[r²SCAN] D022 NbAl3 [I4/mmm]: cell volume = 125.7 Å³, number of atoms in the cell = 8, volume per atom = 15.72 Å³
[optPBE-vdW] Si3C2Ge [Cm]: cell volume (12 atoms) = 172.7 Å³
[PBE+U] cesium potassium iron oxide CsK₂Fe₂O₄ [Cmcm, No. 63]: cell volume (Z = 4) = 697.3 Å³
[r2SCAN+rVV10] graphite (C) [P6₃/mmc, No. 194]: cell volume = 34.84 Å³, number of atoms in the cell = 4, volume per atom = 8.710 Å³
[HSE] LiYF4 [I41/a]: cell volume = 287.8 Å³, number of atoms in the cell = 24, volume per atom = 11.99 Å³
[r2SCAN-L] Ta2SiP [P4mm]: cell volume = 63.04 Å³, number of atoms in the cell = 4, volume per atom = 15.76 Å³
[r2SCAN+U] lithium silver cerium fluoride LiAg₂CeF₆ [Fm3̄m, No. 225]: cell volume = 584.0 Å³, number of formula units Z = 4
[PET-OMat-S (machine-learned potential)] intermetallic NiCu₅ [P6̄m2, No. 187]: cell volume (Z = 1) = 69.55 Å³, volume per atom = 11.59 Å³
[r2SCAN+D4] orthorhombic Ca₂Ge: cell volume (Z = 4) = 330.7 Å³, volume per atom = 27.56 Å³
[CHGNet 0.3.0 (machine-learned potential)] CdZn2S3 [P3m1]: cell volume = 266.2 Å³, number of atoms in the cell = 12
[PET-OMat-S (machine-learned potential)] SiGe [P6̄m2, No. 187]: cell volume = 87.83 Å³, number of formula units Z = 2
[r²SCAN] Zr2Mn3Ni [P63/mmc]: cell volume = 193.6 Å³, number of atoms in the cell = 12
[r²SCAN] CoGe3 [Cmce]: cell volume = 496.0 Å³, number of atoms in the cell = 32
[rVV10] C₃₀H₃₆Br₂N₂S₄ [P1̄, No. 2]: cell volume = 767.4 Å³, number of formula units Z = 1, volume per atom = 10.37 Å³
[r²SCAN] intermetallic YPtZn₂Ga [Imm2, No. 44]: cell volume = 181.2 Å³, number of atoms in the cell = 10
[PET-OMat-S (machine-learned potential)] magnesium cadmium zinc telluride Mg₂CdZnTe₄ [Cm, No. 8]: cell volume = 539.6 Å³, number of atoms in the cell = 16
[GGA-PBEsol] B₂Al₄P₃Sb₃ [P4̄m2, No. 115]: cell volume = 251.0 Å³, number of atoms in the cell = 12
[PBEsol+D3(BJ)] Mg₂Zn₂STe₃ [Pmm2, No. 25]: cell volume = 221.3 Å³, number of formula units Z = 1
[r²SCAN] strontium magnesium tantalum oxide Sr₃MgTa₂O₉ [P2₁/c, No. 14]: cell volume (60 atoms) = 766.8 Å³
[OFR2] chromium molybdenum silicide Cr₃Mo₃Si₂ [R3̄, No. 148]: cell volume (hexagonal axes, 48 atoms) = 616.6 Å³
[GGA-PBEsol] niobium zirconium titanium nitride Nb₂ZrTiN₄ [P3m1, No. 156]: cell volume = 83.84 Å³, number of formula units Z = 1
[r²SCAN] strontium hafnium telluride Sr₂Hf₃Te₂ [I4/mmm, No. 139]: cell volume (Z = 4) = 831.6 Å³
[HSE] intermetallic Ta₅Ru [C2/m, No. 12]: cell volume (Z = 2) = 205.3 Å³
[r²SCAN] V5Zn [Cmmm]: cell volume = 159.8 Å³, number of atoms in the cell = 12
[r2SCAN+D4] IrTeCl [C2/m, No. 12]: cell volume (Z = 4) = 286.9 Å³
[GGA-PBE] magnesium cadmium zinc sulfide Mg₂Cd₄ZnS₇ [R3̄m, No. 166]: cell volume (hexagonal axes) = 812.3 Å³, number of atoms in the cell = 42, volume per atom = 19.34 Å³
[r2SCAN+rVV10] double perovskite Ba₂YBiO₆: cell volume (Z = 4) = 630.4 Å³
[GGA-PBEsol] BaZnAsF [P4/nmm, No. 129]: cell volume = 167.0 Å³, number of formula units Z = 2
[r2SCAN+D3(BJ)] zirconium platinum selenide ZrPtSe₄ [P2/m, No. 10]: cell volume = 140.3 Å³, number of formula units Z = 1
[optB88-vdW] defect chalcopyrite ZnIn₂Te₄: cell volume = 481.9 Å³, number of atoms in the cell = 14, volume per atom = 34.42 Å³
[GGA-PBE] beta-LiGaO₂: cell volume (16 atoms) = 178.6 Å³
[HSE] In2AsP [I-42d]: cell volume = 433.1 Å³, number of formula units Z = 4